compound, symmetry, theory, result
triclinic Li2NiW2O8, P-1, r2SCAN+U, mean Bader basin volume (Li) 2.9 Å³; mean Bader basin volume (Ni) 8.8 Å³; mean Bader basin volume (W) 8.9 Å³; mean Bader basin volume (O) 12.7 Å³
HfRh4Zn3, P4/mmm, DFT (r2SCAN), mean Bader basin volume (Hf) 11.8 Å³; mean Bader basin volume (Rh) 17.1 Å³; mean Bader basin volume (Zn) 11.0 Å³
Mg4PdCu, I422, DFT (r2SCAN), mean Bader basin volume (Mg) 9.2 Å³; mean Bader basin volume (Pd) 40.8 Å³; mean Bader basin volume (Cu) 32.3 Å³
cubic Co8RuSe8, Fm-3m, DFT (r2SCAN), mean Bader basin volume (Co) 12.0 Å³; mean Bader basin volume (Ru) 15.9 Å³; mean Bader basin volume (Se) 21.5 Å³
monoclinic Cs2U2O7 (cesium diuranate), C2/m, DFT (r2SCAN), mean Bader basin volume (Cs) 35.0 Å³; mean Bader basin volume (U) 15.2 Å³; mean Bader basin volume (O) 16.8 Å³
hexagonal HfBe2, P6/mmm, DFT (r2SCAN), mean Bader basin volume (Hf) 15.2 Å³; mean Bader basin volume (Be) 7.5 Å³
monoclinic CaY5N6, C2/m, DFT (r2SCAN), mean Bader basin volume (Ca) 11.8 Å³; mean Bader basin volume (Y) 13.1 Å³; mean Bader basin volume (N) 16.6 Å³
Zr2CoCu, P21/m, DFT (r2SCAN), mean Bader basin volume (Zr) 15.1 Å³; mean Bader basin volume (Co) 19.0 Å³; mean Bader basin volume (Cu) 18.4 Å³
C18H15IO, P21, r2SCAN+rVV10, mean Bader basin volume (C) 10.5 Å³; mean Bader basin volume (H) 6.6 Å³; mean Bader basin volume (O) 12.8 Å³; mean Bader basin volume (I) 44.7 Å³
rhombohedral CaPdO3, R-3, DFT (r2SCAN), mean Bader basin volume (Ca) 11.7 Å³; mean Bader basin volume (Pd) 11.4 Å³; mean Bader basin volume (O) 13.2 Å³
orthorhombic La2CuScS5, Cmc21, DFT (r2SCAN), mean Bader basin volume (La) 20.4 Å³; mean Bader basin volume (Cu) 12.9 Å³; mean Bader basin volume (Sc) 10.2 Å³; mean Bader basin volume (S) 25.4 Å³
Fr2RbInF6, Fm-3m, DFT (r2SCAN), mean Bader basin volume (Fr) 40.5 Å³; mean Bader basin volume (Rb) 23.8 Å³; mean Bader basin volume (In) 11.0 Å³; mean Bader basin volume (F) 16.8 Å³
rhombohedral Y2MgCu16, R3m, DFT (r2SCAN), mean Bader basin volume (Y) 15.1 Å³; mean Bader basin volume (Mg) 5.6 Å³; mean Bader basin volume (Cu) 14.0 Å³
tetragonal Mg6ZnCoO8, P4/mmm, r2SCAN+U, mean Bader basin volume (Mg) 4.5 Å³; mean Bader basin volume (Zn) 8.4 Å³; mean Bader basin volume (Co) 8.8 Å³; mean Bader basin volume (O) 13.3 Å³
cubic GdZn, Pm-3m, DFT (r2SCAN), mean Bader basin volume (Gd) 20.6 Å³; mean Bader basin volume (Zn) 25.4 Å³
trigonal BaScPd2Ga2, P-3m1, DFT (r2SCAN), mean Bader basin volume (Ba) 29.1 Å³; mean Bader basin volume (Sc) 11.2 Å³; mean Bader basin volume (Pd) 25.9 Å³; mean Bader basin volume (Ga) 20.5 Å³
triclinic RbOsHBr6, P1, r2SCAN+rVV10, mean Bader basin volume (Rb) 29.4 Å³; mean Bader basin volume (Os) 15.4 Å³; mean Bader basin volume (H) 3.4 Å³; mean Bader basin volume (Br) 34.5 Å³
monoclinic InCr3S5, C2/m, DFT (r2SCAN), mean Bader basin volume (In) 28.7 Å³; mean Bader basin volume (Cr) 9.5 Å³; mean Bader basin volume (S) 23.0 Å³
tetragonal Mg2VRh5B2, P4/mbm, DFT (r2SCAN), mean Bader basin volume (Mg) 5.3 Å³; mean Bader basin volume (V) 9.6 Å³; mean Bader basin volume (Rh) 18.4 Å³; mean Bader basin volume (B) 7.4 Å³
trigonal NbVGeC, P-3m1, DFT (r2SCAN), mean Bader basin volume (Nb) 12.8 Å³; mean Bader basin volume (V) 9.2 Å³; mean Bader basin volume (Ge) 19.1 Å³; mean Bader basin volume (C) 11.2 Å³
UZrRh6, P4/mmm, DFT (r2SCAN), mean Bader basin volume (U) 16.1 Å³; mean Bader basin volume (Zr) 12.1 Å³; mean Bader basin volume (Rh) 16.0 Å³
monoclinic Cs2I4O11, P21/c, DFT (r2SCAN), mean Bader basin volume (Cs) 38.3 Å³; mean Bader basin volume (I) 16.0 Å³; mean Bader basin volume (O) 17.2 Å³
tetragonal ZrNb2Al2, P4/mbm, DFT (r2SCAN), mean Bader basin volume (Zr) 16.6 Å³; mean Bader basin volume (Nb) 20.4 Å³; mean Bader basin volume (Al) 16.6 Å³
orthorhombic ZnScInTe3, Pnma, r2SCAN+rVV10, mean Bader basin volume (Zn) 15.2 Å³; mean Bader basin volume (Sc) 12.0 Å³; mean Bader basin volume (In) 28.1 Å³; mean Bader basin volume (Te) 39.0 Å³
tetragonal Ru2ZrIn, P4/mmm, DFT (r2SCAN), mean Bader basin volume (Ru) 19.2 Å³; mean Bader basin volume (Zr) 12.7 Å³; mean Bader basin volume (In) 15.7 Å³
monoclinic Y8CuAl2, C2/m, DFT (r2SCAN), mean Bader basin volume (Y) 23.1 Å³; mean Bader basin volume (Cu) 36.3 Å³; mean Bader basin volume (Al) 40.7 Å³
tetragonal V5Cr4Rh, P4/mmm, DFT (r2SCAN), mean Bader basin volume (V) 11.1 Å³; mean Bader basin volume (Cr) 13.7 Å³; mean Bader basin volume (Rh) 18.1 Å³
Y2AuAl8, P4/mmm, DFT (r2SCAN), mean Bader basin volume (Y) 15.7 Å³; mean Bader basin volume (Au) 37.6 Å³; mean Bader basin volume (Al) 17.4 Å³
Ag2Rh3O8, C2/m, DFT (r2SCAN), mean Bader basin volume (Ag) 18.1 Å³; mean Bader basin volume (Rh) 10.9 Å³; mean Bader basin volume (O) 11.7 Å³
Tl2Zn(H2P2O7)2·2H2O, P-1, DFT (r2SCAN), mean Bader basin volume (Tl) 30.9 Å³; mean Bader basin volume (Zn) 8.7 Å³; mean Bader basin volume (H) 1.5 Å³; mean Bader basin volume (P) 2.9 Å³; mean Bader basin volume (O) 16.8 Å³
cubic Sr3Cu4Ga4, I-43m, DFT (r2SCAN), mean Bader basin volume (Sr) 19.7 Å³; mean Bader basin volume (Cu) 17.1 Å³; mean Bader basin volume (Ga) 24.9 Å³
NaYP2S6, P-1, DFT (r2SCAN), mean Bader basin volume (Na) 10.3 Å³; mean Bader basin volume (Y) 14.8 Å³; mean Bader basin volume (P) 10.6 Å³; mean Bader basin volume (S) 30.2 Å³